Crystal	Symmetry	Functional	Result
zirconium titanium germanide ZrTi2Ge	Cmcm, orthorhombic	PBEsol	magnetization M 0.00 μB per atom
Si0.9375Ge0.0625/Si0.8125Ge0.1875 on Si0.75Ge0.25(001)	-	HSE06 with spin–orbit coupling	conduction band discontinuity ΔEc (positive if higher in Si0.8125Ge0.1875) 0.098 eV; valence band discontinuity ΔEv (positive if higher in Si0.9375Ge0.0625) -0.069 eV; computed band gap Eg of Si0.9375Ge0.0625 0.978 eV; computed band gap Eg of Si0.8125Ge0.1875 1.007 eV
calcium gallium bismuth arsenide Ca2GaBiAs	P21/m, monoclinic	r²SCAN+rVV10	L* 67; a* value 3; b* -3; C* 4
Zr6ON2(110)	Pnnm, orthorhombic	r²SCAN	surface energy γ 2.01 J m-2